Calculations on holes in orthorhombic Sr2ZrO4 (Pbam, no. 55) with HSE06 with spin–orbit coupling yield a Seebeck coefficient at 900 K (doping 1e+18 per cm³) of 816 μV/K, a Seebeck coefficient at 900 K (doping 1e+19 per cm³) of 617 μV/K, a Seebeck coefficient at 900 K (doping 1e+20 per cm³) of 420 μV/K and a Seebeck coefficient at 900 K (doping 1e+21 per cm³) of 227 μV/K. Calculations on monoclinic Sr3CeTh2N6 (C2/m, no. 12) with r2SCAN shifted to the HSE06 gap yield a refractive index at long wavelengths of 2.60, an electronic permittivity of 6.76, a refractive index at 589 nm of 3.12, a birefringence at long wavelengths of 0.188, a birefringence at 589 nm of 0.496 and an onset of direct absorption at 1 per μm of 2.05 eV. Calculations on CaCuO2 (P21/m) with r2SCAN+U yield a formation energy of -2.0 eV per atom. With r2SCAN+U, we obtain for tetragonal Tl2Ba4Cu2HgO10 (I4/mmm, no. 139) a formation energy of -1.8 eV per atom. Calculations on Mg5Ni (Pmma) with DFT-r2SCAN yield a nearest neighbours (Mg–Ni) of 2.62 Å. With DFT-HSE06, we obtain for monoclinic K3Ag2AuAs2 (C2/m, no. 12) (biaxially strained by +2.4% in the (001) plane) a theoretical band gap of 1.7 eV. With DFT-r2SCAN, we obtain for a monoclinic Pt8Al(100) slab (C2/m, no. 12) a surface energy of 2.0 J/m². Calculations on SmCuAsO (P4/nmm) with r2SCAN+rVV10, for the best-conducting or the mean polarisation yield an energy of the lowest plasmon for the best-conducting or the mean polarisation of 1.61 eV.